Computed values

- Zr3Ga [P42/n], (110) surface: r2SCAN meta-GGA adsorption energy E_ads of F at the r2SCAN level -2.80 eV